Calculated properties

Mg2FeH6 (space group Fm-3m)
functional: r2SCAN meta-GGA
Fröhlich coupling constant α for electrons: 2.38
electron polaron binding energy E_p: 130 meV
polaron mass for electrons: 1.6 m0
effective longitudinal optical phonon frequency: 53 meV

Ba2CaBi2 (space group Cmc21)
functional: r2SCAN+rVV10 and r2SCAN
Fröhlich coupling constant α for electrons: 1.02
electron polaron binding energy E_p: 14 meV
polaron mass for electrons: 0.43 m0
effective longitudinal optical phonon frequency: 14 meV

ordered Ba0.5Sr0.5Y2O4 (space group Pmc21)
functional: r2SCAN meta-GGA
Fröhlich coupling constant α for electrons: 2.75
electron polaron binding energy E_p: 178 meV
polaron mass for electrons: 1.4 m0
effective longitudinal optical phonon frequency: 63 meV